| Crystal | Symmetry | Functional | Reflectance at 450 nm [%] | Reflectance at 550 nm [%] | Reflectance at 633 nm [%] | Reflectance at 650 nm [%] |
|---|---|---|---|---|---|---|
| CCrV | P3m1 | r2SCAN | 57 | 60 | 59 | 59 |
| B<sub>2</sub>CoMnSc | I-4m2 | r2SCAN | 52 | 55 | 56 | 57 |
| Al<sub>3</sub>C<sub>3</sub>V<sub>4</sub>W<sub>2</sub> | C2/c | r2SCAN | 48 | 39 | 45 | 47 |
| YPtAu2 | Cmcm | r2SCAN | 55 | 54 | 53 | 53 |